Computed values

Crystal & Symmetry & Case & Method & Remark & Highest zone-center phonon frequency [cm-1] \\
\hline
beta-Cu$_{2}$HgI$_{4}$ & I$\bar{4}$2m & +3% axial strain in the [001] direction & GFN1-xTB (tight binding) & without LO-TO splitting & 182 \\
SrNb$_{2}$S$_{6}$ (strontium niobium sulfide) & P$\bar{3}$1m & - & DFT-PBEsol & without LO-TO splitting & 376 \\
YAsO$_{3}$ & R3m & - & PET-MAD-S 1.6 (machine-learned potential) & without LO-TO splitting & 732 \\
Sr$_{2}$Hf$_{3}$S$_{8}$ (strontium hafnium sulfide) & C2/m & - & r2SCAN+rVV10 & without LO-TO splitting & 363 \\
CuSi$_{2}$BP$_{4}$ & I$\bar{4}$2m & - & HSE06+D3 & without LO-TO splitting & 743 \\
NaAuCdS$_{2}$ (sodium gold cadmium sulfide) & P3m1 & - & DFT-PBEsol & without LO-TO splitting & 236 \\
Cu$_{5}$AuIn$_{2}$ intermetallic & I4/mmm & - & DFT-PBEsol & without LO-TO splitting & 220 \\
MgHg$_{4}$Se$_{5}$ (magnesium mercury selenide) & I$\bar{4}$m2 & - & r2SCAN+rVV10 & without LO-TO splitting & 290 \\